DFT results

Calculations on an interstitial calcium atom in a-Zr–O (33.3 at.% Zr and 66.7 at.% O) (average over defect sites, EF − E_VBM = 0 eV, fcc Ca reference) with r2SCAN (remark: the same calculation in HSE06 failed its lab check; a learned potential made the glass) yield a ΔHf of the defect, charge state +2 of -7.45 eV, a ΔHf of the defect, charge state +1 of -3.97 eV and a ΔHf of the defect, charge state 0 of -0.26 eV.
Calculations on oxygen-site chlorine in a-La–Hf–O (18.2 at.% La, 18.2 at.% Hf and 63.6 at.% O) (site mean, εF = ε_VBM, chemical potentials taken from the total energies of the Cl₂ and O₂ molecules) with r2SCAN (remark: the same calculation in HSE06 failed its lab check; a learned potential made the glass) yield a ΔHf of the defect, charge state +1 of -0.72 eV, a ΔHf of the defect, charge state 0 of 3.04 eV and a ΔHf of the defect, charge state -1 of 6.92 eV.
With r2SCAN, we obtain for Zn on Ti's site in amorphous TiO2 (mean over sites, Fermi level at the valence band's top, against hcp Zn and ω-Ti) (remark: the same calculation in HSE06 failed its lab check; a learned potential made the glass) a ΔHf of the defect, charge state 0 of 7.73 eV, a ΔHf of the defect, charge state -1 of 9.12 eV and a ΔHf of the defect, charge state -2 of 9.78 eV.
With HSE06, we obtain for interstitial O in amorphous Si2N2O (mean over sites, Fermi level at the valence band's top, against O2 molecules) (remark: this method failed its lab check in oxides; a learned potential made the glass) a ΔHf of the defect, charge state 0 of -0.55 eV, a ΔHf of the defect, charge state -1 of 1.41 eV and a ΔHf of the defect, charge state -2 of 3.03 eV.
Calculations on H on O's site in amorphous Ta2O5 (mean over sites, Fermi level at the valence band's top, against H2 molecules and O2 molecules) with r2SCAN (remark: the same calculation in HSE06 failed its lab check; a learned potential made the glass) yield a ΔHf of the defect, charge state +1 of 1.68 eV, a ΔHf of the defect, charge state 0 of 5.27 eV and a ΔHf of the defect, charge state -1 of 8.92 eV.
Calculations on one cation vacancy plus one anion vacancy in rock-salt CaO with r2SCAN (remark: not checked against measurements) yield a ΔEf in the infinite-separation limit with full formal charges of 5.89 eV.
With r2SCAN, we obtain for silicon-site titanium in a-Si–N–O (36.4 at.% Si, 18.2 at.% N and 45.5 at.% O) (average over sites, Fermi level at the valence band maximum, chemical potentials set to ω-phase titanium and elemental silicon) (remark: the same calculation in HSE06 failed its lab check in oxides; a learned potential made the glass) a ΔHf of the defect, charge state +1 of -0.15 eV, a ΔHf of the defect, charge state 0 of -0.46 eV, a ΔHf of the defect, charge state -1 of 2.72 eV and a ΔHf of the defect, charge state -2 of 6.83 eV.